Simulation summary

## CrSrO₂ (P4/mmm), start: r²SCAN
G0W0@r2SCAN results
r2SCAN+G0W0 band gap: 1.08 eV
G0W0/r2SCAN lowest spin-allowed direct bandgap: 1.53 eV
CBM exchange splitting ΔE_ex (G₀W₀/r²SCAN): 0.00 eV
exchange splitting of the valence band maximum from G₀W₀ on top of r²SCAN: 0.00 eV